Simulation summary

According to r²SCAN+rVV10, Y5AgTe4 in I4/m has a unit cell volume (Z = 2) of 570.0 Å³.
At the MACE-MPA-0 (machine-learned potential) level, InGa5Al2N8 in P-42m shows a conventional cell volume (16 atoms) of 190.0 Å³.
At the DFT (r2SCAN) level, HfTaCN in P3m1 shows a unit-cell volume (4 atoms) of 45.53 Å³ and a volume per atom of 11.38 Å³.
According to DFT (r2SCAN), cubic BaCl2 in Fm-3m has a volume of the unit cell of 394.9 Å³ and a number of atoms in the cell of 12.
At the HSEsol level, ScAgCd₂ in Fm-3m, cubic shows a unit cell volume of 307.0 Å³, a number of formula units Z of 4 and a volume per atom of 19.19 Å³.
At the r²SCAN+rVV10 level, C₂₀H₅₆Br in C2, monoclinic shows a unit cell volume of 1542 Å³ and a number of formula units Z of 2.
According to DFT (r2SCAN), Zr₄PdCd in P4/mmm, tetragonal has a unit cell volume (Z = 1) of 127.7 Å³.
According to SCAN, MgHf₃C in Pm-3m, cubic has a cell volume V (5 atoms) of 90.45 Å³.
According to rVV10, WCo7 in Fm-3m has a conventional cell volume of 369.6 Å³ and a number of formula units Z of 4.
At the EAM (force field) level, D024 TiNi₃ shows a cell volume V (16 atoms) of 196.2 Å³ and a volume per atom of 12.26 Å³.
According to DFT (r2SCAN), Ca₂Pt₂Ga in Immm, orthorhombic has a unit cell volume of 211.2 Å³ and a number of atoms in the cell of 10.
At the DFT (r2SCAN) level, Ti₃AgN in Cmcm, orthorhombic shows a unit cell volume of 284.6 Å³ and a number of atoms in the cell of 20.
According to DFT (r2SCAN), PdAgSn₂ in P-3m1, trigonal has a volume of the conventional unit cell of 86.13 Å³ and a number of atoms in the cell of 4.
According to DFT (r2SCAN), Fe7Co24Ge in Pm-3m has a cell volume V (Z = 1) of 355.2 Å³ and a volume per atom of 11.10 Å³.
According to DFT (PBEsol), La₄Y₂SnSiC₂ in I4/mmm, tetragonal has a unit cell volume (20 atoms) of 504.4 Å³ and a volume per atom of 25.22 Å³.
According to DFT (r2SCAN), YbCrSb₃ in Pbcm, orthorhombic has a unit-cell volume of 487.8 Å³ and a number of formula units Z of 4.
According to DFT (PBEsol), NaBiS2 in R-3m has a unit cell volume (hexagonal axes, 12 atoms) of 281.4 Å³.
At the r²SCAN+rVV10 level, Ba₂CuO₂I₂ in C2/m, monoclinic shows a conventional cell volume of 823.8 Å³, a number of atoms in the cell of 28 and a volume per atom of 29.42 Å³.
According to DFT (r2SCAN), KGaH₃BP₂O₁₀ in C2/c, monoclinic has a conventional cell volume (72 atoms) of 737.3 Å³.
At the vdW-DF3-opt2 level, PdIn in R-3m, rhombohedral shows a cell volume (hexagonal axes, 6 atoms) of 109.2 Å³.
At the r²SCAN+U level, Mn₂WO₅ in C2/c, monoclinic shows a conventional cell volume of 379.5 Å³ and a number of atoms in the cell of 32.
According to r²SCAN+rVV10, Zn₄HgSeTe₄ in I4mm, tetragonal has a unit cell volume of 495.5 Å³, a number of formula units Z of 2 and a volume per atom of 24.78 Å³.
At the HSE06+D3 level, SrMgS₄ in I422, tetragonal shows a conventional cell volume (Z = 2) of 239.2 Å³.
According to DFT (r2SCAN), MgFe₂Ir₄Al in P4/mmm, tetragonal has a volume of the unit cell of 109.9 Å³, a number of formula units Z of 1 and a volume per atom of 13.74 Å³.